Computed values

Task: estimate the HSEsol result for Ca3Al2O5F2 (space group I4/mmm).
Answer: magnetic moment 0.00 μB/formula unit

Task: estimate the r2SCAN result for Al4SiC4 (space group Pmmn).
Answer: magnetic moment 0.00 μB/formula unit

Q: What does r2SCAN+rVV10 give for CsRbO (cesium rubidium oxide) (space group #11)?
A: The magnetic moment is 0.00 μB/formula unit.

Task: estimate the r2SCAN result for MgClF (space group #129).
Answer: magnetic moment 0.00 μB/formula unit

Task: estimate the r2SCAN result for AgMg4V3O12 (silver magnesium vanadium oxide) (space group #122).
Answer: magnetic moment 0.00 μB/formula unit

Q: What does r2SCAN give for the Y-Hg-In compound YHgIn (space group #189)?
A: The magnetic moment is 0.00 μB/formula unit.

Q: What does PBEsol give for the Ni-Be compound Ni3Be4 (space group #148)?
A: The magnetic moment is 0.00 μB/formula unit.

Q: What does r2SCAN give for Ag2CrV2S6 (space group C2/m)?
A: The magnetic moment is 0.00 μB/formula unit.